Calculated properties

Calculations on tetragonal Co4LaCaAs4 (No. 123) with PBEsol+DMFT yield an electronic heat capacity coefficient γ of 66.59 mJ/(mol K²).
Calculations on hexagonal Mg6YLa (No. 187) with r²SCAN yield an energy above hull of 40 meV/atom, a cohesive energy of 2.37 eV/atom, a states at Fermi level of 0.84 per eV per atom, an unenhanced Sommerfeld coefficient of 15.84 mJ/(mol K²) and a density of 2.95 g/cm³.
With r²SCAN, we obtain for orthorhombic LiVO5Te (No. 19) a vibrational entropy (50 K) of 12.0 J/(mol K), a vibrational entropy (100 K) of 41.6 J/(mol K), a vibrational entropy (200 K) of 104.8 J/(mol K), a vibrational entropy (298 K) of 158.4 J/(mol K), a vibrational entropy (600 K) of 275.2 J/(mol K) and a vibrational entropy (1000 K) of 371.2 J/(mol K).
With r²SCAN+rVV10, harmonic, at constant volume, we obtain for orthorhombic SnAg2TeS2 (No. 36) a harmonic heat capacity at 298 K by r2SCAN of 141.6 J/(mol K).